DFT results

orthorhombic Ca5In2P6 (space group Pbam), absolute temperature 300 K by r2SCAN -> median speed of heat-carrying phonons along the highest-κ direction 2.0 km s⁻¹, median τ of heat-carrying phonons along the κ_max direction 6.6 ps
orthorhombic Ba2AgF8 (space group Immm) by r2SCAN -> magnetic moment 0.00 μB per atom
orthorhombic Cu3AsS4 (space group Pmn2_1) by r2SCAN -> one-dimensional r.m.s. amplitude of vibration of copper atoms at 0 K 0.052 Å, one-dimensional r.m.s. amplitude of vibration of arsenic atoms at 0 K 0.040 Å, one-dimensional r.m.s. amplitude of vibration of sulfur atoms at 0 K 0.050 Å
orthorhombic SrNb2O4 (space group Pbcm), absolute temperature 600 K by r2SCAN -> wavenumber below which vibrational modes carry 50% of the heat current 153 cm^-1, wavenumber below which vibrational modes carry 90% of the heat current 293 cm^-1
monoclinic K2Sc2TeS6 (space group C2/m) by r2SCAN+rVV10 -> CBM effective mass 3.70 m0
orthorhombic SrCa2Se3 (space group Immm) by r2SCAN+rVV10 -> band gap pressure coefficient -44.9 meV/GPa, calculated change in band gap per unit volumetric strain 2.29 eV, calculated slope of the minimum direct gap vs. ln(V/V_0) 1.39 eV, bulk modulus of elasticity 51.1 GPa
rhombohedral KYS2(10-14)/rhombohedral KDyS2(10-14) junction by r2SCAN+rVV10 -> W_sep 1.11 J m⁻², minimum distance across the interface d_min 2.76 Å, interfacial dipole energy -0.0131 eV
KPbPuCl6 (space group P42nm) by r2SCAN+U -> ΔE_hull 48 meV per atom, theoretical density 3.83 g/cc
tetragonal Ir2AuSi2 (101) (space group I4/mmm), d_slab = 3.5 Å by HISS+SOC -> electron work function 4.40 eV
rhombohedral sodium hexabromorhenate(IV) (Na2ReBr6) (space group R-3) by r2SCAN+rVV10 -> sliding energy barrier 2.66 meV/Å²
Zr7As8 (space group Fm-3m) by r2SCAN+rVV10 -> incompressibility 111 GPa
orthorhombic Cu2MnS3 (space group Fdd2) by HSE06 -> calculated VBM–CBM gap 0.00 eV
monoclinic CsCuMnCl5 (space group C2/c) by r2SCAN+U+rVV10 shifted to the HSE06 gap -> calculated onset–gap separation (E_onset − E_gap) 0.08 eV, direct-transition absorption onset at α = 10 × 10⁴ cm⁻¹ 1.48 eV, direct absorption coefficient at 589 nm 12 per μm, photovoltaic efficiency limit of a 0.5 μm film from direct optical transitions 30.3 %
triclinic C11H13Br2N3Ni (space group P-1) by r2SCAN+rVV10 -> hole mass 17° off [101] 36 m0
tetragonal Nb14FePt (space group P4/mmm) by r2SCAN -> mean Nb Bader volume 17.0 Å3, mean Fe Bader volume 16.0 Å3, mean Pt Bader volume 23.0 Å3
La3AgAl2 (space group P4/mmm) by r2SCAN -> 11 component of the elastic stiffness tensor in Voigt notation 71.0 GPa, 12 component of the elastic stiffness tensor in Voigt notation 30.6 GPa, 13 component of the elastic stiffness tensor in Voigt notation 45.9 GPa, 33 component of the elastic stiffness tensor in Voigt notation 74.5 GPa, 44 component of the elastic stiffness tensor in Voigt notation 33.6 GPa, 66 component of the elastic stiffness tensor in Voigt notation 44.8 GPa